YFe4B in P6/mmm | r2SCAN | Y 4d contribution to N(E_F) in states per eV per Y atom: 0.28 | Fe 3d contribution to N(E_F) in states per eV per Fe atom: 0.37 | B 2p contribution to N(E_F) in states per eV per B atom: 0.22
GaPt5Mn2 in Pbam, orthorhombic | r2SCAN | Mn 3d contribution to N(E_F) in states per eV per Mn atom: 0.20 | Pt 5d contribution to N(E_F) in states per eV per Pt atom: 0.35 | Ga 4s contribution to N(E_F) in states per eV per Ga atom: 0.034 | Ga 4p contribution to N(E_F) in states per eV per Ga atom: 0.24
Bi2InBa in P4/nmm, tetragonal | r2SCAN+rVV10 | Ba 5d contribution to N(E_F) in states per eV per Ba atom: 0.25 | In 5s contribution to N(E_F) in states per eV per In atom: 0.19 | In 5p contribution to N(E_F) in states per eV per In atom: 0.20 | Bi 6s contribution to N(E_F) in states per eV per Bi atom: 0.032 | Bi 6p contribution to N(E_F) in states per eV per Bi atom: 0.34
ThSi2 in P6/mmm | r2SCAN | Th 6d contribution to N(E_F) in states per eV per Th atom: 0.37 | Th 5f contribution to N(E_F) in states per eV per Th atom: 0.33 | Si 3p contribution to N(E_F) in states per eV per Si atom: 0.19
SnAg2YSe4 in P2/m, monoclinic | r2SCAN | Ag 4d contribution to N(E_F) in states per eV per Ag atom: 0.043 | Y 4d contribution to N(E_F) in states per eV per Y atom: 0.11 | Sn 5s contribution to N(E_F) in states per eV per Sn atom: 0.30 | Sn 5p contribution to N(E_F) in states per eV per Sn atom: 0.054 | Se 4p contribution to N(E_F) in states per eV per Se atom: 0.16
Cr7Zr6 in C2/m, monoclinic | r2SCAN | Zr 4d contribution to N(E_F) in states per eV per Zr atom: 0.93 | Cr 3d contribution to N(E_F) in states per eV per Cr atom: 0.59
Zn3CuMg2 in P63/mmc, hexagonal | r2SCAN | Cu 3d contribution to N(E_F) in states per eV per Cu atom: 0.058 | Zn 3d contribution to N(E_F) in states per eV per Zn atom: 0.007
ZnPtNiTa in F-43m, cubic | r2SCAN | Ta 5d contribution to N(E_F) in states per eV per Ta atom: 1.20 | Ni 3d contribution to N(E_F) in states per eV per Ni atom: 0.99 | Pt 5d contribution to N(E_F) in states per eV per Pt atom: 0.36 | Zn 3d contribution to N(E_F) in states per eV per Zn atom: 0.010